DFT results

TiRh4Al3 (P4/mmm) was studied in PBEsol, where its average volume per atom equals 13.5 Å^3/atom.
Within r2SCAN+U, Cd2 F8 Mo1 Na1 (Cmmm, #65) is found to have an average volume per atom of 14.7 Å^3/atom.
Within r2SCAN+rVV10, NdTiTe3 (Pnma) is found to have an average volume per atom of 28.9 Å^3/atom.
Within r2SCAN+rVV10, PaO2Cl (Cmcm) is found to have an average volume per atom of 19.5 Å^3/atom.